Calculated properties

Compound, Symmetry, Theory, Average nearest-neighbor distance at the 6-coordinate Sn site [Å]
SnZr3SeTe7, Pm, r2SCAN+D3(BJ), 2.927